Calculated properties

With DFT-r2SCAN, we obtain for Nb2V2CoNi [Amm2] a states at the Fermi level per eV per atom of its element (Nb 4d) of 0.85, a states at the Fermi level per eV per atom of its element (V 3d) of 0.93, a states at the Fermi level per eV per atom of its element (Co 3d) of 0.89 and a states at the Fermi level per eV per atom of its element (Ni 3d) of 0.70.